DFT results

According to r2SCAN+rVV10, a random solid solution of Bi2Te2.267Se0.733 (No. 166) has an E_f of -0.30 eV/atom.

According to r2SCAN+rVV10, KEuS2 (No. 166) has an imaginary dielectric function ε_2 (interband only) at 3 eV of 0.65 and an imaginary dielectric function ε_2 (interband only) at 5 eV of 3.3.

According to r2SCAN meta-GGA, Ag5Al (No. 59) has an unscreened intraband plasma energy of 7.80 eV, a minimum principal-axis bare plasma energy ħω_p,min of 7.42 eV, a localised surface plasmon Q factor (−ε_1/ε_2) for 633 nm light of 3.5, an opaque-surface solar absorptance α_sol of 16 %, a daylight transmittance of a 10 nm film of 46 % and a bandwidth of hyperbolic dispersion of 0.00 eV.

At the r2SCAN meta-GGA level, Zr2GeO2 (No. 11) (nonmagnetic calculation) shows a volume per atom of 14.8 Å³ per atom.

At the r2SCAN meta-GGA level, Ca2Cu3Ga4Si (P-4m2) shows a per-atom electron population of the occupied Cu(3d) states of 9.7, an occupied Cu 3d band center relative to the Fermi level of -3.37 eV, a per-atom electron population of the occupied Ga(4s) states of 1.3, an occupied Ga 4s band center relative to the Fermi level of -6.45 eV, a per-atom electron population of the occupied Ga(4p) states of 2.6 and an occupied Ga 4p band center relative to the Fermi level of -2.98 eV.

At the r2SCAN meta-GGA level, Ti4Co7Si4 (No. 215) shows a net spin moment of 0.34 μ_B/atom.

At the r2SCAN meta-GGA level, LaSi5 (No. 71) shows a volume per atom of 18.7 Å³ per atom.

At the r2SCAN meta-GGA level, Ag6Zn2In (No. 15) shows an average Bader volume of Ag of 18.1 Å^3, an average Bader volume of Zn of 13.8 Å^3 and an average Bader volume of In of 18.7 Å^3.